Q: What does r²SCAN give for hexagonal BaCuP (P63/mmc)?
A: The ⟨q_Bader⟩(Ba) is 1.30 e, the ⟨q_Bader⟩(Cu) is -0.01 e and the ⟨q_Bader⟩(P) is -1.28 e.

Task: estimate the r2SCAN+rVV10 result for orthorhombic Ac3As2Se (Immm).
Answer: mean Bader atomic volume of actinium 27.1 Å³, mean Bader atomic volume of arsenic 38.3 Å³ and mean Bader atomic volume of selenium 36.1 Å³

Task: estimate the HSE result for a complex of zinc incorporated on the indium sublattice and fluorine incorporated on the oxygen sublattice (Zn_{In}–F_{O}) in bixbyite In2O3 (Ia-3) (remark: shallow levels aren't counted).
Answer: highest stable q 1 e and lower limit of the stable charge-state range 0 e

Task: estimate the r²SCAN result for rhombohedral BaSc2O(BO3)2 (R32).
Answer: atomic volume 18 Å³/atom

Task: estimate the r²SCAN result for zinc incorporated on the gallium sublattice (Zn_{Ga}) in hexagonal PuGa3 (P63/mmc) (1 out of 18) (remark: not the ground state; doubtful: it includes the strain energy of another functional's geometry).
Answer: substitution energy 0.1 eV

Q: What does r2SCAN+U give for orthorhombic La12Ni6O25 (C222)?
A: The mean Bader atomic volume of lanthanum is 18.0 Å³, the mean Bader atomic volume of nickel is 7.9 Å³ and the mean Bader atomic volume of oxygen is 12.4 Å³.

Task: estimate the r²SCAN result for monoclinic Ac2O3 (C2/m) (temperature: 300).
Answer: c-axis lattice thermal conductivity at 300 K from the Boltzmann transport equation with r2SCAN 1.42 W/m·K

Q: What does r²SCAN give for trigonal CaGe4O9 (P321)?
A: The total magnetic moment per atom is 0.0 μ_B/atom.

Q: What does r²SCAN give for tetragonal Cu3InSe4 (I-42m)?
A: The interband contribution to ε_2 at 3 eV is 2.7 and the interband contribution to ε_2 at 5 eV is 7.0.

Q: What does r2SCAN+rVV10 give for A15 Nb3Te(110) on cubic SrMg(110)?
A: The work of separation is 1.95 J m-2, the minimum atom–atom distance between film and substrate is 2.87 Å and the contact potential difference (CPD) is 0.71 eV.

Task: estimate the r²SCAN result for a neutral vacancy on the rhodium sublattice (V_{Rh}) in orthorhombic Zr5Rh2In4 (Pbam) (at the Rh-rich extreme).
Answer: E_f (unrelaxed) 2.64 eV and ΔM_net 0.0 μ_B

Task: estimate the r²SCAN result for monoclinic Cs2K(CO3)2 (C2/m).
Answer: formation enthalpy -1.7 eV/atom

Q: What does PET-OMat, harmonic, on a structure that the potential relaxed and DFT didn't give for tetragonal Sr3O2 (P4/mmm)?
A: The frequency of the softest zone-centre optic mode with a machine-learning interatomic potential (negative when imaginary) is 10 1/cm, the MLIP highest zone-center phonon frequency without the non-analytical correction is 406 1/cm, the MLIP-predicted frequency of the softest cell-doubling mode (negative for an unstable mode) is -4 1/cm and the phonon ω_max (MLIP) is 414 1/cm.

Q: What does HSE give for tetragonal CuInSnTe4 (I-4)?
A: The calculated min. direct gap is 1.164 eV and the hole conductivity effective mass (directional harmonic mean) is 0.228 m₀.

Task: estimate the r2SCAN+rVV10 shifted to the HSE06 gap result for monoclinic BaSe2F10 (C2/c).
Answer: refractive index extrapolated to infinite wavelength 1.63, ion-clamped dielectric constant 2.66, real part of the complex refractive index at 589 nm 1.65, long-wavelength birefringence 0.107, birefringence (λ = 589 nm) 0.113 and Abbe number 52

Q: What does DFT-LDA give for the (100) facet of orthorhombic Ag2GeS3 (Imm2) (7.6 Å thick film)?
A: The surface EA is 4.5 eV.

Task: estimate the r²SCAN result for rhombohedral SrIrAl2 (R-3m).
Answer: atomic volume 23 Å³/atom

Q: What does r2SCAN+rVV10 give for Tl3MnSb2Se6 (C2/m)?
A: The modulus of the Mn atomic spin moment with SO coupling is 4.23 μ_B and the total spin moment (SOC included) is 4.10 μB per formula unit.

Task: estimate the r2SCAN+rVV10 result for the (01-11) surface of Al2O (P-3m1).
Answer: surface energy per unit area 1.2 J m-2

Q: What does r2SCAN+rVV10 give for tetragonal Li4Pm2TlIn (P4/mmm)?
A: The D_calc is 6.41 g/cm3, the energy relative to competing phases is 0 meV per atom and the electronic density of states at the Fermi level N(E_F) is 0.19 per eV per atom.

Q: What does r2SCAN with spin–orbit coupling give for hexagonal Zr6FeTe2 (P-62m)?
A: The iron orbital moment m_orb for S ∥ c is 0.056 μ_B.

Q: What does r²SCAN give for orthorhombic BaRe2O8 (Fddd)?
A: The ε_s is 8.

Q: What does r2SCAN+rVV10 give for RbTlCuCl4 (P21/m)?
A: The electron effective mass m_n* (density of states) is 6.5 m₀, the effective DOS N_c (T = 300 K) is 4.1e+20 per cm³, the energy offset of the next same-spin conduction band is 0.01 eV, the effective mass (holes) is 2.8 m₀, the DOS effective mass m*_DOS (holes) is 6.6 m₀ and the valence band effective density of states N_v at 300 K is 4.2e+20 per cm³.

Q: What does GGA-PBEsol give for hexagonal ZrNbRuC (P-6m2)?
A: The incompressibility is 222 GPa.